Computed values

| formula | symmetry | case | functional | remark | result |
|---|---|---|---|---|---|
| BaPdZnAl | R3m | - | r2SCAN | - | electric field gradient V$_{zz}$ at Ba -13.7 ×10²¹ V/m²; η of the EFG at Ba 0.00; magnitude of the Ba quadrupole coupling constant 78.2 MHz; highest nuclear quadrupole resonance frequency of barium 39.1 MHz; electric field gradient V$_{zz}$ at Pd 5.62 ×10²¹ V/m²; η of the EFG at Pd 0.00 |
| Y$_{2}$PtAg$_{3}$ | Pmm2 | - | r2SCAN | - | width of the hyperbolic region 0.00 eV; mean imaginary dielectric constant ε₂ due to interband transitions at wavelengths of 800 to 2500 nm 36 |
| Pd$_{8}$Cu$_{3}$Au$_{8}$ | P$\bar{1}$ | - | r2SCAN | - | density of states at the Fermi energy 0.35 per eV per atom |
| SrAu$_{2}$O$_{4}$ | I4$_{1}$/a | - | HSE06 | - | calculated band gap 3.26 eV |
| Cu$_{2}$HgO$_{4}$ | I4$_{1}$/a | for T = 300 K | r2SCAN | - | κ$_{ph}$ 5.4 W m-1 K-1; isotopically pure lattice thermal conductivity 5.4 W m-1 K-1; κ$_{L}$ at 100 nm grain size 3.6 W m-1 K-1; lattice thermal diffusivity α$_{L}$ 1.9 mm²/s; C$_{V}$ 2.90 MJ/(m³ K); heat-capacity-weighted phonon–phonon linewidth in per cent of frequency 1.8 |
| Ti$_{5}$Si$_{2}$Bi$_{2}$ | Cmce | - | r2SCAN | - | occupation n_3d per Ti atom 3.0; centroid of the occupied Ti 3d PDOS (E$_{F}$ = 0) -1.67 eV; occupation n_3p per Si atom 3.1; centroid of the occupied Si 3p PDOS (E$_{F}$ = 0) -3.41 eV; occupation n_6s per Bi atom 1.7; centroid of the occupied Bi 6s PDOS (E$_{F}$ = 0) -11.61 eV |
| PbCu$_{2}$(SeO$_{3}$)$_{2}$Br$_{2}$ | Cmcm | - | r2SCAN | - | electron density-of-states effective mass 3.3 mₑ; N$_{c}$ at 300 K 1.5e+20 cm⁻³; energy separation to the next conduction band of the same spin 0.00 eV; effective mass of holes 1.5 mₑ; density of states effective mass of holes 2.4 mₑ; N$_{V}$ (300 K) 9.3e+19 cm⁻³ |
| NiPt$_{3}$ | P4/mmm | - | r2SCAN | - | density 18.78 g/cm³; decomposition energy (negative if stable) 3 meV per atom; E$_{coh}$ per atom 5.52 eV atom⁻¹; total DOS at the Fermi energy 0.70 per eV per atom |
| WC(10$\bar{1}$0) [P$\bar{6}$m2] on top of BeSe(110) [F$\bar{4}$3m] | - | - | r2SCAN+rVV10 | - | shortest interfacial contact distance 1.73 angstrom; dipole potential step across the interface 1.34 eV |
| Mg$_{8}$NiPt$_{2}$ | C2/m | - | r2SCAN | - | optical reflectivity R at 450 nm 69 %; optical reflectivity R at 550 nm 71 %; optical reflectivity R at 633 nm 71 %; optical reflectivity R at 650 nm 71 % |
| Co$_{4}$Al$_{3}$Si | P4/mmm | under 10 GPa | AM05 | - | density of states N(E) averaged over approximately E$_{F}$ ± 0.2 eV 0.568 states/eV per atom; spin polarization P close to the Fermi level 11.06 %; largest local spin magnetic moment μ$_{spin}$ 0.363 μ_B |
| orthorhombic carnegieite NaAlSiO$_{4}$ | - | $\mathrm{P_{Si}}$ center, Wyckoff position 4a (0.03, 0.44, 0.62) | r2SCAN with HSE06 band edges | further charges may be stable | number of unpaired electrons in the +1 charge state 0.00; number of unpaired electrons in the 0 charge state 1 |
| PuOF(101) | P4/nmm | outermost layer OF, subsurface Pu | r2SCAN | - | lowest empty surface level below the bottom of the conduction band 0.21 eV; mean in-plane tensile surface stress 2.6 N/m |
| BaPd$_{2}$Sb | Pmmn | - | r2SCAN+rVV10 | - | imaginary dielectric function ε$_{2}$ (interband only) at 3 eV 6.2; imaginary dielectric function ε$_{2}$ (interband only) at 5 eV 7.2 |
| Nb3P6TeO24 | R3 | - | r2SCAN | - | E$_{VBM}$ − E$_{VBM}$(opposite spin) 2.66 eV; onset of opposite-spin states above the bottom of the conduction band 0.12 eV |
| Mg$_{3}$Mn$_{2}$O$_{5}$ | I4/mmm | - | PBEsol+DMFT at 600 K | - | magnetic-ion contribution to the states at the poorer edge of the DMFT gap (0 if there is no gap or a wide band sets it) 0.00 % |
| Bi3Se4Br | C2/m | - | optB86b-vdW | - | calculated band gap 0.95 eV |
| 1:2 ordered perovskite Ba$_{3}$MgNb$_{2}$O$_{9}$ | - | $\mathrm{W_{Nb}}$ center | HSE06 | - | (0/+) defect level above the top of the valence band 3.65 eV; donor ionization energy (0/+) 0.62 eV; acceptor ionization energy (−/0) 4.23 eV; (−/0) defect level below the bottom of the conduction band 0.05 eV |
| P-62m NaO(0001) on Pnnm InS(101) | - | - | r2SCAN+rVV10 | - | interfacial work of separation 0.97 J m-2; shortest interfacial contact distance 2.17 angstrom; dipole potential step across the interface -1.67 eV |
| ilmenite CoTiO$_{3}$ | - | for T = 300 K | r2SCAN+U | - | frequency at 50% cumulative lattice thermal conductivity for 100 nm grains 107 cm^-1; frequency at 90% cumulative lattice thermal conductivity for 100 nm grains 265 cm^-1 |
| Co$_{2}$ZnIn$_{5}$ | P4$_{2}$/m | - | r2SCAN | - | mean-field ordering temperature 151 K; Weiss temperature θ$_{W}$ 151 K; magnon energy bandwidth 213 meV |
| BeCdGe$_{2}$P$_{4}$ | I$\bar{4}$ | free carriers (electrons) | r2SCAN+SOC | - | peak τ-scaled power factor σS²/τ at 300 K 13 ×10¹⁰ W/(m K² s); peak τ-scaled power factor σS²/τ at 600 K 54 ×10¹⁰ W/(m K² s); peak τ-scaled power factor σS²/τ at 900 K 95 ×10¹⁰ W/(m K² s) |
| BiScS$_{3}$ | P2$_{1}$/m | $\mathrm{F_{S}}$ center, 2e (0.52, 0.25, 0.36) | r2SCAN+rVV10 with HSE06 band edges | - | (0/+) defect level above the top of the valence band 1.80 eV; donor ionization energy (0/+) 0.01 eV |
| Nb2Ti2BiSb | I4mm | - | TPSS | doubtful: it includes the strain energy of another functional's geometry | E$_{form}$ -0.11 eV atom⁻¹ |